Computed values

crystal, system, method, remark, "ΔφBn, doped minus clean interface [eV]"
S occupying the Si site at the junction of C49 TiSi2(010) with Si(001), 1.69×10¹⁴ atoms/cm², HSE06, a nearly equal site gives another shift; an idealized interface; the same calculation in r2SCAN failed its lab check, -0.03
C in place of As at the interface of Au(001) on GaAs(001), 1.56×10¹⁴ per cm², HSE06, a coarse k-mesh; an idealized interface; the same calculation in r2SCAN failed its lab check on Si and Ge, 0.15
"C in place of Si at the interface of CoSi2(111) on Si(111), type A", 0.65×10¹⁴ per cm², r2SCAN, another sort of site lies lower; an idealized interface; this method failed its lab check, 0.00
In in place of Si at the interface of C49-TiSi2(010) on Si(001), 0.84×10¹⁴ per cm², r2SCAN, a nearly equal site gives another shift; an idealized interface; this method failed its lab check, 0.10